Simulation summary

r2SCAN+rVV10 predicts that Y4InTe3 (Cmmm) has an energy above hull of 19 meV/atom, a cohesive energy of 4.79 eV/atom, a states at Fermi level of 0.39 per eV per atom, an unenhanced Sommerfeld coefficient of 7.36 mJ/(mol K²), a density of 6.03 g/cm³ and a formation energy with spin-orbit coupling of -1.342 eV/atom.

r2SCAN+rVV10 predicts that NiCoSe4 (C2/m) has an energy above hull of 14 meV/atom, a cohesive energy of 3.79 eV/atom, a states at Fermi level of 0.34 per eV per atom, an unenhanced Sommerfeld coefficient of 4.86 mJ/(mol K²) and a density of 6.71 g/cm³.

r2SCAN gives Ag2Sn (C2/m) an energy above hull of 87 meV/atom, a cohesive energy of 2.91 eV/atom, a states at Fermi level of 0.30 per eV per atom, an unenhanced Sommerfeld coefficient of 2.13 mJ/(mol K²), a density of 9.32 g/cm³ and a formation energy with spin-orbit coupling of 0.090 eV/atom.

r2SCAN+rVV10 predicts that Sr2NiIr (R3m) has an energy above hull of 0.0 meV/atom, a cohesive energy of 4.27 eV/atom, a states at Fermi level of 1.07 per eV per atom, an unenhanced Sommerfeld coefficient of 10.04 mJ/(mol K²), a density of 5.90 g/cm³ and a formation energy with spin-orbit coupling of -0.160 eV/atom.

a learned potential, harmonic, at constant volume, on a structure that the potential relaxed and DFT didn't predicts that RbLiHgS2 (I-4m2) has a harmonic heat capacity at 298 K by a learned potential of 115.5 J/(mol K).

a learned potential, harmonic, on a structure that the potential relaxed and DFT didn't predicts that Sr7Mg5Cd12As16 (Cm) (element: Mg) has a ratio of the lowest phonon gap's upper edge to its lower (1 if there is no gap) by a learned potential of 1.07, a zero-point energy by a learned potential of 25.0 meV per atom, a vibrational entropy at 298 K by a learned potential of 1564 J/(mol K), a mean frequency of Mg's vibrations by a learned potential of 196 cm⁻¹ and a root-mean-square displacement of Mg along one axis at 298 K by a learned potential of 0.192 Å.

r2SCAN gives RbNaO (P4/nmm) a vibrational entropy (50 K) of 13.5 J/(mol K), a vibrational entropy (100 K) of 36.0 J/(mol K), a vibrational entropy (200 K) of 73.5 J/(mol K), a vibrational entropy (298 K) of 100.2 J/(mol K), a vibrational entropy (600 K) of 150.3 J/(mol K) and a vibrational entropy (1000 K) of 188.1 J/(mol K).

r2SCAN predicts that CoCr2Se4 (C2/m) has an isochoric heat capacity (50 K) of 45.5 J/(mol K), an isochoric heat capacity (100 K) of 108.5 J/(mol K), an isochoric heat capacity (200 K) of 152.6 J/(mol K), an isochoric heat capacity (298 K) of 163.8 J/(mol K), an isochoric heat capacity (600 K) of 172.2 J/(mol K) and an isochoric heat capacity (1000 K) of 173.6 J/(mol K).

r2SCAN predicts that Bi4O3(BO3)2 (P21/c) has an isochoric heat capacity (50 K) of 76 J/(mol K), an isochoric heat capacity (100 K) of 150 J/(mol K), an isochoric heat capacity (200 K) of 231 J/(mol K), an isochoric heat capacity (298 K) of 276 J/(mol K), an isochoric heat capacity (600 K) of 336 J/(mol K) and an isochoric heat capacity (1000 K) of 358 J/(mol K).

r2SCAN+rVV10 gives TlNiUTe3 (Cmcm) an energy above hull of 44 meV/atom, a cohesive energy of 4.06 eV/atom, a states at Fermi level of 0.35 per eV per atom, an unenhanced Sommerfeld coefficient of 4.92 mJ/(mol K²), a density of 8.17 g/cm³ and a formation energy with spin-orbit coupling of -0.580 eV/atom.

PET-OMAD-S (machine-learned potential) gives AlB2N2P (I-4m2) an entropy at 298.15 K of 57.132 J/(mol K).

r2SCAN gives Hf2NiPtCu2Al2 (P-4m2) an energy above hull of 38 meV/atom, a cohesive energy of 5.40 eV/atom, a states at Fermi level of 0.36 per eV per atom, an unenhanced Sommerfeld coefficient of 6.80 mJ/(mol K²), a density of 11.03 g/cm³ and a formation energy with spin-orbit coupling of -0.646 eV/atom.

r2SCAN gives HfZrNi (Cm) an energy above hull of 40 meV/atom, a cohesive energy of 5.86 eV/atom, a states at Fermi level of 0.91 per eV per atom, an unenhanced Sommerfeld coefficient of 6.45 mJ/(mol K²), a density of 9.84 g/cm³ and a formation energy with spin-orbit coupling of -0.298 eV/atom.

r2SCAN predicts that Y2Co3Al9 (Cmcm) has a vibrational entropy (50 K) of 13 J/(mol K), a vibrational entropy (100 K) of 71 J/(mol K), a vibrational entropy (200 K) of 217 J/(mol K), a vibrational entropy (298 K) of 332 J/(mol K), a vibrational entropy (600 K) of 560 J/(mol K) and a vibrational entropy (1000 K) of 734 J/(mol K).

Experiment gives SrPt3P (P4/nmm) a Sommerfeld coefficient of 12.7 mJ/(mol K²) (polycrystal, specific heat). r2SCAN gives SrPt3P (P4mm) an energy above hull of 9 meV/atom, a cohesive energy of 5.37 eV/atom, a states at Fermi level of 0.63 per eV per atom, an unenhanced Sommerfeld coefficient of 7.45 mJ/(mol K²), a density of 12.74 g/cm³ and a formation energy with spin-orbit coupling of -0.886 eV/atom.

r2SCAN+rVV10 gives (HNO3)(XeF2) (Pnma) an isochoric heat capacity (50 K) of 49.6 J/(mol K), an isochoric heat capacity (100 K) of 83.2 J/(mol K), an isochoric heat capacity (200 K) of 112.0 J/(mol K), an isochoric heat capacity (298 K) of 131.2 J/(mol K), an isochoric heat capacity (600 K) of 163.2 J/(mol K) and an isochoric heat capacity (1000 K) of 180.0 J/(mol K).

r2SCAN predicts that Sr3Au3In8 (Immm) has an energy above hull of 60 meV/atom, a cohesive energy of 3.02 eV/atom, a states at Fermi level of 0.36 per eV per atom, an unenhanced Sommerfeld coefficient of 11.9 mJ/(mol K²), a density of 8.02 g/cm³ and a formation energy with spin-orbit coupling of -0.533 eV/atom.

r2SCAN+rVV10 predicts that amorphous C45H45B10 at 2.194 g/cm³ (remark: a learned potential made the glass; the glass is under strong stress) has a vibrational entropy at 300 K of 0.490 k_B per atom and a zero-point energy of 234 meV/atom.

r2SCAN predicts that GaPSeS3 (P1) has a vibrational entropy (50 K) of 21.0 J/(mol K), a vibrational entropy (100 K) of 58.8 J/(mol K), a vibrational entropy (200 K) of 123.6 J/(mol K), a vibrational entropy (298 K) of 172.2 J/(mol K), a vibrational entropy (600 K) of 268.2 J/(mol K) and a vibrational entropy (1000 K) of 343.2 J/(mol K).

r2SCAN+rVV10 predicts that BaAu2Sb2 (P4/nmm) has an energy above hull of 0.0 meV/atom, a cohesive energy of 3.75 eV/atom, a states at Fermi level of 0.42 per eV per atom, an unenhanced Sommerfeld coefficient of 4.90 mJ/(mol K²), a density of 9.75 g/cm³ and a formation energy with spin-orbit coupling of -0.667 eV/atom.

r2SCAN gives TaCrGa (Imma) an energy above hull of 77 meV/atom, a cohesive energy of 4.92 eV/atom, a states at Fermi level of 0.59 per eV per atom, an unenhanced Sommerfeld coefficient of 4.14 mJ/(mol K²), a density of 11.28 g/cm³ and a formation energy with spin-orbit coupling of -0.162 eV/atom.

PBEsol predicts that BiSeO (I4/mmm) has a lowest optical phonon at the zone centre (negative if imaginary) of 53.10 cm⁻¹, a mean linear thermal expansion coefficient at 300 K of 13.46 10⁻⁶/K, a thermal expansion coefficient across the c axis at 300 K of 15.05 10⁻⁶/K, a thermal expansion coefficient along the c axis at 300 K of 10.27 10⁻⁶/K, a mean Grüneisen parameter at 300 K of 1.647 and a heat capacity at constant pressure at 300 K of 70.08 J/(mol K).

r2SCAN predicts that Zn3InGa2 (C2/m) has an energy above hull of 101 meV/atom, a cohesive energy of 1.98 eV/atom, a states at Fermi level of 0.32 per eV per atom, an unenhanced Sommerfeld coefficient of 4.50 mJ/(mol K²) and a density of 6.86 g/cm³.

r2SCAN gives Zr4Zn2N (Fd-3m) an energy above hull of 28 meV/atom, a cohesive energy of 5.14 eV/atom, a states at Fermi level of 0.73 per eV per atom, an unenhanced Sommerfeld coefficient of 12.04 mJ/(mol K²) and a density of 7.03 g/cm³.

r2SCAN predicts that Ti5Ge2As2 (Cmce) has an energy above hull of 0.0 meV/atom, a cohesive energy of 5.01 eV/atom, a states at Fermi level of 0.33 per eV per atom, an unenhanced Sommerfeld coefficient of 7.11 mJ/(mol K²) and a density of 6.09 g/cm³.

r2SCAN predicts that BaNd2In2O7 (P42/mnm) has an isochoric heat capacity (50 K) of 55 J/(mol K), an isochoric heat capacity (100 K) of 131 J/(mol K), an isochoric heat capacity (200 K) of 215 J/(mol K), an isochoric heat capacity (298 K) of 252 J/(mol K), an isochoric heat capacity (600 K) of 286 J/(mol K) and an isochoric heat capacity (1000 K) of 294 J/(mol K).

r2SCAN gives matlockite (lead fluorochloride) (PbClF) an isochoric heat capacity (50 K) of 30.3 J/(mol K), an isochoric heat capacity (100 K) of 53.4 J/(mol K), an isochoric heat capacity (200 K) of 67.8 J/(mol K), an isochoric heat capacity (298 K) of 71.4 J/(mol K), an isochoric heat capacity (600 K) of 74.1 J/(mol K) and an isochoric heat capacity (1000 K) of 74.4 J/(mol K).

PBEsol gives ScInTe2 (R-3m) a lowest optical phonon at the zone centre (negative if imaginary) of 60.26 cm⁻¹, a mean linear thermal expansion coefficient at 300 K of 19.77 10⁻⁶/K, a thermal expansion coefficient across the c axis at 300 K of 15.09 10⁻⁶/K, a thermal expansion coefficient along the c axis at 300 K of 29.12 10⁻⁶/K, a mean Grüneisen parameter at 300 K of 1.607 and a heat capacity at constant pressure at 300 K of 100.36 J/(mol K).

PBEsol+DMFT gives AuNiO2 (P63/mmc) an electronic heat capacity coefficient γ of 30.616 mJ/(mol K²).

r2SCAN+rVV10 gives Cs3Y2Br9 (R-3c) an isochoric heat capacity (50 K) of 217 J/(mol K), an isochoric heat capacity (100 K) of 294 J/(mol K), an isochoric heat capacity (200 K) of 332 J/(mol K), an isochoric heat capacity (298 K) of 342 J/(mol K), an isochoric heat capacity (600 K) of 347 J/(mol K) and an isochoric heat capacity (1000 K) of 349 J/(mol K).

PBEsol+DMFT gives the (100) facet of TaCoNi (I4mm) (thickness t = 7.8 Å) an electronic heat capacity coefficient γ of 13.119 mJ/(mol K²).

r2SCAN predicts that Ti2CrCoRh2Al2 (P-4m2) has an energy above hull of 10 meV/atom, a cohesive energy of 5.20 eV/atom, a states at Fermi level of 0.20 per eV per atom, an unenhanced Sommerfeld coefficient of 3.68 mJ/(mol K²) and a density of 7.05 g/cm³.